Q: What does DFT-r2SCAN give for zircon-type SmAsO$_4$?
A: The field gradient Vzz (As) is -3.60 ×10²¹ V/m², the field gradient's asymmetry (As) is 0.00, the quadrupole coupling size (As) is 27.1 MHz, the highest NQR line (As) is 13.5 MHz, the field gradient Vzz (O) is 12.7 ×10²¹ V/m² and the field gradient's asymmetry (O) is 0.07.